Compound & Symmetry & Theory & Vibrational entropy at 50 K [J/(mol K)] & Vibrational entropy at 100 K [J/(mol K)] & Vibrational entropy at 200 K [J/(mol K)] & Vibrational entropy at 298 K [J/(mol K)] & Vibrational entropy at 600 K [J/(mol K)] & Vibrational entropy at 1000 K [J/(mol K)] & measured \\
\hline
HgIn$_4$As$_4$Se & R3m, #160 & r2SCAN+rVV10 & 83 & 179 & 320 & 413 & 583 & 710 & - \\
YP5O14 & C2/c & r²SCAN & 22 & 78 & 200 & 308 & 564 & 790 & - \\
Ho$_2$Ti$_2$O$_7$ & Fd$\bar{3}$m, #227 & r²SCAN & 30 & 75 & 166 & 243 & 409 & 543 & - \\
Al$_2$SiO & I$\bar{4}$2d, #122 & r²SCAN & 5.6 & 20.4 & 54.4 & 84.0 & 146.4 & 195.6 & - \\
Tl2B2Se7 & C2/c & r2SCAN+rVV10 & 95 & 192 & 329 & 421 & 600 & 736 & - \\
Ba2ZrTiN4 & P4mm & r²SCAN & 20.0 & 60.0 & 134.4 & 193.6 & 317.6 & 415.2 & - \\
Heusler-type Mn$_3$Si & - & r²SCAN & 3.2 & 19.6 & 61.2 & 94.4 & 159.6 & 209.6 & standard entropy 24.8 cal/(mol K) (DO3, 298 K) \\
CaAsP & Pm, #6 & r²SCAN & 8.1 & 29.1 & 66.6 & 93.0 & 143.1 & 180.9 & - \\